WC run on zinc-blende SiGe (F-43m) finished: unit cell volume (8 atoms) = 174.2 Å³
GGA-PBEsol run on Cd2Sn2P3Sb (C2) finished: unit cell volume (16 atoms) = 433.2 Å³